First-principles data

formula & space group & system & method & isomer shift against InSb (Sb) [mm/s] & quadrupole coupling (Sb) [mm/s] & field gradient Vzz (Sb) [×10²¹ V/m²] & field gradient's asymmetry (Sb) \\
\hline
Pd₈SbP₂ & C2/m, no. 12 & 121Sb Mössbauer spectrum & r²SCAN & 1.37 & 4.42 & 10.1 & 0.97 \\
Au3SbTe & R3m & 121Sb Mössbauer spectrum & r²SCAN+rVV10 & 0.52 & -19.24 & 43.9 & 0.00 \\
MgCo₂SbO₆ & R3, no. 146 & 121Sb Mössbauer spectrum & r²SCAN & 7.22 & -1.25 & 2.85 & 0.00 \\
Cs₈Sb₂Po & Immm, no. 71 & 121Sb Mössbauer spectrum & r²SCAN+rVV10 & 0.79 & 2.36 & -5.38 & 0.07 \\
Rb₄Ce₃SbSe₈ & R3̄m, no. 166 & 121Sb Mössbauer spectrum & r²SCAN+rVV10 & -8.09 & 1.42 & -3.23 & 0.00 \\
La₂NiSb & Pnma, no. 62 & 121Sb Mössbauer spectrum & r²SCAN+rVV10 & 1.48 & 2.00 & -4.56 & 0.74 \\
Fe₂SbSe₃ & Pm, no. 6 & 121Sb Mössbauer spectrum & r²SCAN & -2.49 & -9.93 & 22.7 & 0.62 \\